Within r2SCAN, Hf3GaO (space group Cmcm, no. 63) is found to have a cell volume of 324.6 Å³ and a number of formula units Z of 4.
VSn2 (space group Fddd, no. 70) was studied in r2SCAN, where its cell volume (Z = 16) equals 994.1 Å³.
Cs2SiCl6 (space group Fm-3m, no. 225) was studied in r2SCAN+rVV10, where its cell volume (36 atoms) equals 1026 Å³.
Within PBE+D3(BJ), boron nitride (space group F-43m, no. 216) is found to have a cell volume of 46.95 Å³ and a number of atoms in the cell of 8.
Within PET-OMat-S (machine-learned potential), Hf4AuCuAl6 (space group C2/m) is found to have a cell volume of 409.5 Å³, a number of atoms in the cell of 24 and a volume per atom of 17.06 Å³.
Within MS1, FrGaS2 (space group C2/c, no. 15) is found to have a cell volume of 541.4 Å³ and a number of atoms in the cell of 16.
Ru2O5 (space group C2/m, no. 12) was studied in PBEsol, where its cell volume (14 atoms) equals 175.9 Å³.
Na3Sm2Er3Cl18 (space group P-6, no. 174) was studied in r2SCAN+rVV10, where its cell volume (Z = 1) equals 585.5 Å³.
D022 tantalum trialuminide was studied in PET-OMat-S (machine-learned potential), where its cell volume equals 128.0 Å³ and its number of formula units Z equals 2.
Cs2NiBr5 (space group P4/mmm, no. 123) was studied in r2SCAN+rVV10, where its cell volume (Z = 1) equals 284.0 Å³.
Within PBEsol, NaBeP (space group P4/nmm, no. 129) is found to have a cell volume of 93.42 Å³ and a number of atoms in the cell of 6.
Cd3BiNAs2 (space group P-6m2, no. 187) was studied in PBE, where its cell volume equals 192.8 Å³ and its number of formula units Z equals 1.
Within PBEsol, Ta2Ni2Zn3 (space group C2/m, no. 12) is found to have a cell volume (14 atoms) of 192.2 Å³ and a volume per atom of 13.73 Å³.
ZnMnAl4Se8 (space group P-4, no. 81) was studied in r2SCAN+rVV10, where its cell volume (14 atoms) equals 338.7 Å³.
Within r2SCAN, ZnCo2O3(O2) (space group C2/m, no. 12) is found to have a cell volume (32 atoms) of 320.6 Å³.
CaIn2Te4 (space group I-42m, no. 121) was studied in r2SCAN, where its cell volume (14 atoms) equals 560.0 Å³ and its volume per atom equals 40.00 Å³.
TaNb2Ge6 (space group C222, no. 21) was studied in PBEsol, where its cell volume equals 285.3 Å³ and its number of atoms in the cell equals 18.
Within r2SCAN+rVV10, rock-salt zirconium monosulfide (space group Fm-3m, no. 225) is found to have a cell volume of 141.4 Å³ and a number of formula units Z of 4.
Ni3Ru4 (space group C2/m, no. 12) was studied in PBE, where its cell volume (Z = 2) equals 176.3 Å³.
Within LDA, BaAuGa3 (space group I4mm, no. 107) is found to have a cell volume (Z = 2) of 213.0 Å³ and a volume per atom of 21.30 Å³.
Al2PAs (space group R3m, no. 160) was studied in PBEsol, where its cell volume (hexagonal axes) equals 260.5 Å³, its number of atoms in the cell equals 12 and its volume per atom equals 21.71 Å³.
Pb4CdSe2Te3 (space group R3m) was studied in HISS, where its cell volume (hexagonal axes, 30 atoms) equals 924.3 Å³.
Within r2SCAN+U, MgPa2O6 (space group Immm, no. 71) is found to have a cell volume of 221.8 Å³, a number of formula units Z of 2 and a volume per atom of 12.32 Å³.
Within r2SCAN+rVV10, Sr9Bi2Te6 (space group P2_1/c, no. 14) is found to have a cell volume (Z = 4) of 2631 Å³.